## WRu2Zn (space group P4/mmm)
r2SCAN results
shear modulus: 96.8 GPa
tensile modulus: 257 GPa
Poisson's ratio σ: 0.33
theoretical density: 13.3 g cm⁻³
bulk modulus (K): 249 GPa
universal elastic anisotropy index: 1.0

## orthorhombic Sr₂BN₂F (space group Pnma, #62)
r2SCAN results
shear modulus: 22.3 GPa
tensile modulus: 60.8 GPa
Poisson's ratio σ: 0.36
theoretical density: 3.94 g cm⁻³
bulk modulus (K): 72.5 GPa
universal elastic anisotropy index: 2.7
measured: Sr2BN2F (orthorhombic): density 3.933 g/cm³ (X-ray density)